Crystal & Symmetry & Case & Functional & Remark & Result \\
\hline
Mg7Ti & Fm-3m & - & r²SCAN & - & elastic constant C11 55.0 GPa; elastic constant C12 39.0 GPa; elastic constant C44 43.1 GPa \\
Ca3 O12 Si1 Ta2 Zn2 & I4₁/acd & - & r²SCAN & - & compression modulus 131 GPa \\
MgCu₅In₂ intermetallic & P4/mmm & - & r²SCAN & - & modulus of rigidity (G) 35.9 GPa; elastic modulus (E) 96.8 GPa; lateral contraction ratio ν 0.35; mass density 8.05 g/cc; modulus of hydrostatic compression 106 GPa; universal anisotropy index A^U 5.6 \\
ZrMoZn₆ intermetallic & P4/mmm & - & r²SCAN & - & mean density of states in a window of roughly ±0.2 eV centred on E_F 0.614 states/eV per atom \\
Ti₂CrNi intermetallic & Fm-3m & - & r²SCAN & - & imaginary part of the interband dielectric function at 0.5 eV 105; imaginary part of the interband dielectric function at 0.75 eV 85; imaginary part of the interband dielectric function at 1 eV 60; imaginary part of the interband dielectric function at 1.25 eV 40; imaginary part of the interband dielectric function at 1.5 eV 37; imaginary part of the interband dielectric function at 2 eV 22 \\
InNiVBr6 & P312 & - & PBEsol & not the ground state & volume 27.3 Å³ per atom \\
Ca2 F2 Se1 & I4/mmm & - & r²SCAN & - & static k value 14.4 \\
Y4GeSi3 & Pmm2 & (100) surface, ending in Y2Si2 over Y2GeSi & r²SCAN & - & work function 3.14 eV \\